Calculated properties

DFT-r2SCAN gives Ag2GeS3 (P21/c, No. 14) a Pugh's ratio B/G of 3.00, a v_l of 3.44 km s⁻¹, a transverse acoustic velocity of 1.65 km s⁻¹, an average speed of sound of 1.86 km s⁻¹, a Debye temperature θ_D of 197 K and a κ_min of 0.47 W/m-K.
DFT-r2SCAN gives VMn4Al3 (P4/mmm) (remark: metallic, and in good metals electrons carry most of the heat) a Pugh's ratio B/G of 1.42, a v_l of 5.89 km s⁻¹, a transverse acoustic velocity of 3.55 km s⁻¹, an average speed of sound of 3.92 km s⁻¹, a Debye temperature θ_D of 484 K and a κ_min of 1.2 W/m-K.